DFT results

Within r2SCAN, TaFe2Rh in I4/mmm is found to have a lowest ω_opt(Γ) (< 0 if imaginary) of 124.0 cm^-1. Mo₄NbTi in Cmmm, no. 65 was studied in r2SCAN, where its titanium 3d density of states at the Fermi energy per eV per titanium atom equals 0.64, its niobium 4d density of states at the Fermi energy per eV per niobium atom equals 0.44 and its molybdenum 4d density of states at the Fermi energy per eV per molybdenum atom equals 0.39. V2Co9Al in P4/mmm was studied in r2SCAN, where its site-resolved magnetic moment (V) equals -1.22 μ_B and its site-resolved magnetic moment (Al) equals -0.08 μ_B. Within r2SCAN, Ge₄Pd₆Y in P6̄m2, no. 187 is found to have an average Bader charge of Y of 1.76 e, an average Bader charge of Pd of -0.41 e and an average Bader charge of Ge of 0.18 e.